DFT results

Pd4SiGe3 in Pmm2, No. 25 / DFT-PBEsol / unit cell volume (8 atoms): 154.8 Å³
monoclinic Cu6Sn5 / DFT-r2SCAN / unit cell volume: 777.0 Å³ / number of atoms in the cell: 44